- amorphous Si<sub>4</sub>N<sub>2</sub>O<sub>5</sub>, Pt<sub>Si</sub>, avg. over sites: r²SCAN (remark: the same calculation in HSE06 failed its lab check in oxides; a learned potential made the glass) transition level ε(+1/0) measured from the VBM -0.17 eV, transition level ε(0/−1) measured from the VBM 1.21 eV, transition level ε(−1/−2) measured from the VBM 2.74 eV
- triclinic C<sub>14</sub>H<sub>11</sub>N<sub>3</sub>O<sub>2</sub> (P-1, No. 2): r2SCAN+rVV10 energy above the convex hull 316 meV/atom, cohesive energy per atom 5.15 eV per atom, density ρ 1.43 g/cm³